Simulation summary

SO2 (Pmc21, no. 26) by PBE+D3 → unit cell volume 180.1 Å³, number of formula units Z 4
Cs2NbSbW2O12 (C2/m) by PET-MAD-S 1.6+D3(BJ) (machine-learned potential) → unit cell volume (36 atoms) 551.7 Å³, volume per atom 15.32 Å³
ZrRuMnAl (F-43m, no. 216) by PBEsol → unit cell volume 236.1 Å³, number of formula units Z 4
wurtzite SnC (P63mc) by PBE → unit cell volume (Z = 2) 65.67 Å³
TiMoN2 (P-3m1, no. 164) by MACE-MPA-0 (machine-learned potential) → unit cell volume 39.66 Å³, number of atoms in the cell 4
Laves phase RbBi2 by SevenNet-l3i5 (machine-learned potential) → unit cell volume 913.0 Å³, number of formula units Z 8
CeNdO2Br2 (P4mm, no. 99) by r2SCAN+rVV10 → unit cell volume (Z = 1) 122.9 Å³
Ta2Al3In (Fmmm) by OFR2 → unit cell volume 523.1 Å³, number of atoms in the cell 24, volume per atom 21.80 Å³
Mg2ZrO4 (C2/m, no. 12) by SevenNet-0 (machine-learned potential) → unit cell volume 187.4 Å³, number of formula units Z 2
SrZnO2 (P3121, no. 152) by r2SCAN+D3(BJ) → unit cell volume (Z = 3) 180.1 Å³, volume per atom 15.00 Å³
Sc7Ga(AsO4)8 (I-42m, no. 121) by r2SCAN → unit cell volume (96 atoms) 1093 Å³
Zr5GaGe2 (I4/mcm, no. 140) by PET-OMat-S (machine-learned potential) → unit cell volume 634.1 Å³, number of formula units Z 4
Co (Fm-3m) by r2SCAN → unit cell volume 43.29 Å³, number of atoms in the cell 4
Sr5Cu2F12 (C222, no. 21) by r2SCAN+rVV10 → unit cell volume 576.5 Å³, number of formula units Z 2
CdMoO2(PO4) (P21/c, no. 14) by r2SCAN+rVV10 → unit cell volume 451.1 Å³, number of atoms in the cell 36
Mo4O2Se3Te3 (Pm) by rev-vdW-DF2 → unit cell volume (Z = 1) 243.9 Å³